First-principles data

At the r²SCAN level, Ti2SnN in P63/mmc shows a states at Fermi level with spin-orbit coupling of 0.71 per eV per atom.
According to r²SCAN, tetragonal HfAg₂ in I4/mmm, #139 has a states at Fermi level with spin-orbit coupling of 0.30 per eV per atom.
According to r2SCAN+rVV10, monoclinic Ba₁₂Sb₅P₂ in C2/m, #12 has a states at Fermi level with spin-orbit coupling of 0.18 per eV per atom.
At the r²SCAN level, monoclinic Cu₂Au₃ in C2/m, #12 shows a states at Fermi level with spin-orbit coupling of 0.29 per eV per atom.
At the r²SCAN level, tetragonal Ca₃Sn₂ in P4/mbm, #127 shows a states at Fermi level with spin-orbit coupling of 0.44 per eV per atom.
At the r²SCAN level, Zr3NiIr2Zn2In in Amm2 shows a states at Fermi level with spin-orbit coupling of 0.58 per eV per atom.
According to r²SCAN, monoclinic Pd₃Pt₂Ga₂ in C2/m, #12 has a states at Fermi level with spin-orbit coupling of 0.47 per eV per atom.
According to r2SCAN+rVV10, monoclinic La₅U₂S₁₂ in C2/m, #12 has a states at Fermi level with spin-orbit coupling of 0.11 per eV per atom.
According to r²SCAN, orthorhombic Hf₃Ni₆P₅ in Pmmn, #59 has a states at Fermi level with spin-orbit coupling of 0.39 per eV per atom and a cohesive energy with spin-orbit coupling of 5.40 eV/atom.
At the r²SCAN level, cubic Sc₄AuAl₁₂ in Im-3m, #229 shows a states at Fermi level with spin-orbit coupling of 0.34 per eV per atom.
According to r2SCAN+rVV10, monoclinic BaAu₂BiAs in P2₁/m, #11 has a states at Fermi level with spin-orbit coupling of 0.27 per eV per atom.
According to r²SCAN, tetragonal Ta₅Mo₄Rh in P4/mmm, #123 has a states at Fermi level with spin-orbit coupling of 0.52 per eV per atom.
According to r²SCAN, monoclinic Au₇Sn in C2/m, #12 has a states at Fermi level with spin-orbit coupling of 0.31 per eV per atom.
According to r²SCAN, Y2Ta2C3 in C2/m has a states at Fermi level with spin-orbit coupling of 0.36 per eV per atom and a cohesive energy with spin-orbit coupling of 7.16 eV/atom.
According to r²SCAN, orthorhombic AgSnIrS₃ in Cmcm, #63 has a states at Fermi level with spin-orbit coupling of 0.07 per eV per atom.
At the r²SCAN level, orthorhombic V₁₄WAl in Cmmm, #65 shows a states at Fermi level with spin-orbit coupling of 1.01 per eV per atom and a cohesive energy with spin-orbit coupling of 4.81 eV/atom.
According to r²SCAN, cubic HfFePdAl in F-43m, #216 has a states at Fermi level with spin-orbit coupling of 0.46 per eV per atom.
According to r2SCAN+rVV10, triclinic RhBi₂ in P-1, #2 has a states at Fermi level with spin-orbit coupling of 0.20 per eV per atom.
According to r²SCAN, monoclinic Fe₆Rh₅Pt in P2/m, #10 has a states at Fermi level with spin-orbit coupling of 0.75 per eV per atom and a cohesive energy with spin-orbit coupling of 5.14 eV/atom.
At the r²SCAN level, tetragonal ZrFeIr₄Zn₂ in P4/mmm, #123 shows a states at Fermi level with spin-orbit coupling of 0.21 per eV per atom and a cohesive energy with spin-orbit coupling of 5.31 eV/atom.
At the r²SCAN level, tetragonal ordered Mg₁.₅Zn₀.₅Au in P4/mmm, #123 shows a states at Fermi level with spin-orbit coupling of 0.28 per eV per atom.
At the r²SCAN level, tetragonal Zr₁₀RhSb₅ in I422, #97 shows a states at Fermi level with spin-orbit coupling of 0.65 per eV per atom.
At the r²SCAN level, tetragonal BiOTeSe₂ in P4/nmm, #129 shows a states at Fermi level with spin-orbit coupling of 0.16 per eV per atom.
According to r2SCAN+rVV10, trigonal Ba₂PtBi₆ in P-3m1, #164 has a states at Fermi level with spin-orbit coupling of 0.67 per eV per atom.
At the r2SCAN+rVV10 level, rhombohedral La₈Bi₃SbTe₄ in R-3m, #166 shows a states at Fermi level with spin-orbit coupling of 0.46 per eV per atom.
At the r²SCAN level, Fe2Ni9Sn in P4/mmm shows a states at Fermi level with spin-orbit coupling of 0.56 per eV per atom.
At the r2SCAN+rVV10 level, rhombohedral Pd₃In₂Bi₂ in R-3m, #166 shows a states at Fermi level with spin-orbit coupling of 0.38 per eV per atom.
At the r²SCAN level, rhombohedral Sc₃MgAu₄ in R-3m, #166 shows a states at Fermi level with spin-orbit coupling of 0.51 per eV per atom.
At the r²SCAN level, tetragonal ScTa₂Pt₉ in P4/mmm, #123 shows a states at Fermi level with spin-orbit coupling of 0.55 per eV per atom and a cohesive energy with spin-orbit coupling of 6.25 eV/atom.
According to r²SCAN, V7Au in Pm-3 has a states at Fermi level with spin-orbit coupling of 1.19 per eV per atom.
At the r²SCAN level, La6Ir3Cu in P21/m shows a states at Fermi level with spin-orbit coupling of 0.63 per eV per atom and a cohesive energy with spin-orbit coupling of 5.19 eV/atom.
According to r2SCAN+rVV10, rhombohedral Y₂RhTe in R3m, #160 has a states at Fermi level with spin-orbit coupling of 0.61 per eV per atom.